r2SCAN gives the (110) surface of MnFe6Co2 (C2/m) a surface energy of 2.6 J/m2.
r2SCAN gives the (210) surface of LaPd3Se4 (Pm-3n) a surface energy of 0.8 J/m2.